Computed values

r2SCAN meta-GGA gives La2Ag3In4Ga [P-4m2] a free-carrier plasma energy without interband screening of 4.46 eV, a minimum unscreened plasma energy over polarizations of 3.49 eV, a lowest bulk plasmon energy of 11.30 eV, a plasmonic quality factor −ε<sub>1</sub>/ε<sub>2</sub> at 633 nm of 0.20, a solar absorptivity of the opaque material of 40 % and a VLT (10 nm film) of 27 %.

rev-vdW-DF2 gives the (010) surface of Ge2SeTe [Cm] (10.1 Å film) a conduction band minimum below the vacuum level of 4.3 eV.

r2SCAN meta-GGA gives a (100)-oriented AcZnPO surface [P4/nmm] (d<sub>slab</sub> = 14.3 Å) a surface ionization potential (IP) of 3.8 eV.

optB88-vdW predicts that Li<sub>2</sub>B<sub>4</sub>O<sub>7</sub> [I4<sub>1</sub>cd] has an elastic stiffness c33 of 46.6 GPa, an elastic stiffness c44 of 54.7 GPa and an elastic stiffness c66 of 53.9 GPa. In the lab, Li2B4O7 (I41cd) shows a C33 of 56.8 GPa (tetragonal (4mm), single crystal), a C44 of 55 GPa (single crystal) and a C66 of 48.2 GPa (single crystal, 298 K, plate resonance).

DFT-LDA predicts that the magnesium rhodium nickel carbide MgRh<sub>2</sub>NiC [P4/mmm] has a ΔE<sub>f</sub> of -0.3 eV atom⁻¹.

MACE-MPA-0 (machine-learned potential) gives the Co-Pd-Pt compound Co<sub>2</sub>PdPt<sub>5</sub> [I4/mmm] a minimum optical phonon frequency ω<sub>min</sub> at the Γ point (imaginary modes negative) of 48.73 1/cm.

r2SCAN meta-GGA predicts that the calcium gallium germanide CaGaGe [P6<sub>3</sub>/mmc] has a ħω_p of 2.2 eV, a ⟨v_F²⟩^(1/2) of 0.41 ×10⁶ m/s, an ω<sub>log</sub> of 8.1 meV, a ħω̄_2 of 12 meV, an electron-phonon coupling constant λ times mean square phonon energy of 120 meV² and a median phonon energy weighted by α²F(ω)/ω of 6.3 meV.

HSE06 hybrid DFT gives the Be–vacancy complex (BeGa–VSb) in zinc-blende GaSb [F-43m] (remark: the host may rearrange around Be_Ga–v_Sb(-2); v_Sb(-1) can rearrange into a lower defect; v_Sb can rearrange into a lower defect) an association energy (Be<sub>Ga</sub> (q = -1) + V<sub>Sb</sub> (q = -1) -> (Be<sub>Ga</sub>–V<sub>Sb</sub>) (q = -2), positive means attraction) of 0.08 eV.

r²SCAN with HSE06 band edges predicts that a N vacancy (VN) in barium zirconium nitride BaZrN<sub>2</sub> [P4/nmm] (Wyckoff position 2c at (0.25, 0.25, 0.68)) (remark: further charges may be stable) has a no. of unpaired electrons for defect charge +2 of 1 and a no. of unpaired electrons for defect charge +1 of 0.00.

r2SCAN meta-GGA predicts that a small electron polaron in chalcopyrite AgAlSe<sub>2</sub> [I-42d] (remark: no self-trapped carrier was found) has a self-trapping energy E<sub>ST</sub> of 0.00 eV.

r2SCAN meta-GGA gives P on Si's site next to a vacancy of Hf in HfSiO4 [I41/amd] (remark: the host may rearrange around P_Si–v_Hf(+1); P_Si–v_Hf can rearrange into a lower defect) an association energy (P<sub>Si</sub> (q = +1) + V<sub>Hf</sub> (q = 0) -> (P<sub>Si</sub>–V<sub>Hf</sub>) (q = +1), positive means attraction) of 0.55 eV.

r2SCAN meta-GGA predicts that the Mg-Ni-Zn compound Mg<sub>2</sub>Ni<sub>3</sub>Zn [P6<sub>3</sub>/mmc] has a second-highest principal plasma energy divided by the highest of 0.73, a solar absorptance of a flat surface of 35 %, a visible light transmittance of a film 10 nm thick of 31.7 %, a plasmonic quality factor −ε<sub>1</sub>/ε<sub>2</sub> at 555 nm of 0.71, a reflectance R at λ = 555 nm of 62 % and a reflectivity difference ΔR between polarisations at λ = 555 nm of 12 points.

r²SCAN+U+rVV10 predicts that the potassium thallium manganese chloride KTl<sub>2</sub>MnCl<sub>6</sub> [P-1] has a Mn–Cl nearest-neighbor distance of 2.29 Å, a K–Cl nearest-neighbor distance of 3.00 Å and a Tl–Cl nearest-neighbor distance of 3.03 Å.

r2SCAN meta-GGA gives the Sm-Ni-Ga compound Sm<sub>3</sub>Ni<sub>6</sub>Ga<sub>2</sub> [Im-3m] an Im ε<sub>inter</sub> at ħω = 0.5 eV of 97, an Im ε<sub>inter</sub> at ħω = 0.75 eV of 63, an Im ε<sub>inter</sub> at ħω = 1 eV of 38, an Im ε<sub>inter</sub> at ħω = 1.25 eV of 27, an Im ε<sub>inter</sub> at ħω = 1.5 eV of 35 and an Im ε<sub>inter</sub> at ħω = 2 eV of 24.

r²SCAN+rVV10 gives the Cs-Pt-Sn compound Cs<sub>4</sub>PtSn<sub>9</sub> [P6<sub>3</sub>mc] a ΔE<sub>f</sub> of -0.3 eV atom⁻¹.

GAM predicts that MgZn8 [I4/mmm] has a minimum optical phonon frequency ω<sub>min</sub> at the Γ point (imaginary modes negative) of 103.7 1/cm.

r2SCAN meta-GGA predicts that MgRh/GaSb(001) has an interfacial energy of -0.01 J m⁻².

optPBE-vdW gives Mg4Ta2Pd3Ir3 [P4/mmm] a cell volume per atom of 16 Å³ per atom.

r2SCAN meta-GGA gives the barium cobalt silicide BaCoSi<sub>2</sub> [Pmmn] a Co quadrupolar coupling magnitude of 27.9 MHz, a maximum cobalt nuclear quadrupole resonance (NQR) frequency of 5.82 MHz, an EFG tensor eigenvalue V<sub>zz</sub> for Si of 2.25 ×10²¹ V/m² and a η<sub>Q</sub>(Si) of 0.49.

r2SCAN meta-GGA gives the Dy-Ni-Sn compound Dy<sub>2</sub>Ni<sub>2</sub>Sn [P4/mbm] an EFG tensor eigenvalue V<sub>zz</sub> for Ni of 8.07 ×10²¹ V/m², a η<sub>Q</sub>(Ni) of 0.25, a Ni quadrupolar coupling magnitude of 31.6 MHz, a maximum nickel nuclear quadrupole resonance (NQR) frequency of 16.0 MHz, an EFG tensor eigenvalue V<sub>zz</sub> for Sn of 10.0 ×10²¹ V/m² and a η<sub>Q</sub>(Sn) of 0.00.

r²SCAN+D3(BJ) gives In7GaTe4Se4 [Pm] an a-axis length of 7.173 Å, a lattice parameter b of 4.141 Å and a c-axis lattice parameter of 17.32 Å.

HSE06 hybrid DFT gives the W-Ag-Ni compound W<sub>3</sub>Ag<sub>2</sub>Ni [P4/mmm] (remark: without LO-TO splitting) a highest optical phonon frequency at Γ of 202 1/cm.

PET-OMAD-S (machine-learned potential) gives the barium gallium silicide Ba<sub>2</sub>Ga<sub>3</sub>Si [P-6m2] an elastic stiffness c44 of 28.94 GPa, a VRH Poisson's ratio of 0.227, a polycrystalline longitudinal elastic wave velocity v<sub>l</sub> of 3.845 km/s, a S-wave velocity of the polycrystalline material of 2.285 km/s and a Θ<sub>D</sub> (elastic) of 251.7 K.

DFT (PBEsol) predicts that the Au-In compound Au<sub>2</sub>In [I4/mcm] has an average DOS within approximately ±0.2 eV of the Fermi level of 0.288 states/eV per atom, a Hill shear modulus of 32.15 GPa, a VRH Young's modulus of 87.58 GPa, an elastic stiffness c11 of 170.5 GPa, an elastic stiffness c12 of 104.8 GPa and an elastic stiffness c13 of 79.37 GPa.

DFT (PBEsol) predicts that BaSrAg<sub>2</sub>S<sub>2</sub>Se [Cm] (P = 1 GPa) has a minimum optical phonon frequency ω<sub>min</sub> at the Γ point (imaginary modes negative) of 58.07 1/cm.

r2SCAN meta-GGA gives the La-Ir-Ga compound La<sub>2</sub>Ir<sub>2</sub>Ga [C2/c] a DOS at E<sub>F</sub> with SOC of 0.38 per eV per atom.

r2SCAN meta-GGA gives the Ag-Au-Ga-Sn compound AgAu<sub>7</sub>Ga<sub>2</sub>Sn<sub>2</sub> [I4/mmm] a ΔE<sub>f</sub> of -0.1 eV atom⁻¹.

SevenNet-0 (machine-learned potential) gives the scandium strontium tin oxide Sc<sub>2</sub>SrSnO<sub>6</sub> [R3] a minimum optical phonon frequency ω<sub>min</sub> at the Γ point (imaginary modes negative) of 112.1 1/cm.

r2SCAN meta-GGA gives the Sc-Co-In compound Sc<sub>5</sub>Co<sub>2</sub>In<sub>4</sub> [Pbam] a modulus of elasticity in shear of 52 GPa and a Young's modulus of 130 GPa.

r²SCAN shifted to the HSE06 gap+SOC gives the strontium lead hydride Sr<sub>3</sub>PbH<sub>2</sub> [Cmcm] a n<sub>a</sub>(589 nm) of 2.73, an index of refraction for b-polarized light (589 nm) of 3.21 and an index of refraction for c-polarized light (589 nm) of 3.35.

r²SCAN+U predicts that the lead neptunium osmium oxide PbNpOsO<sub>6</sub> [P-31c] has a Np 5f orbital occupancy per atom of 3.6, a mean energy of the filled neptunium 5f states measured from the valence band edge of -1.77 eV, an Os 5d orbital occupancy per atom of 5.2, a mean energy of the filled osmium 5d states measured from the valence band edge of -4.41 eV, an O 2p orbital occupancy per atom of 4.7 and a mean energy of the filled oxygen 2p states measured from the valence band edge of -3.73 eV.

r²SCAN+rVV10 predicts that ordered La<sub>3</sub>PSe<sub>0.5</sub>S<sub>1.5</sub> [C2/m] has an Im ε<sub>inter</sub> at ħω = 3 eV of 4.5 and an Im ε<sub>inter</sub> at ħω = 5 eV of 6.0.